First-principles data

With r2SCAN+rVV10, we obtain for LaI3 (space group Cmcm) (600 K) a median mean free path of heat carriers of 5.9 nm, a median velocity of the phonons responsible for heat conduction of 1.3 km/s and a median lifetime of heat-carrying phonons of 4.4 ps.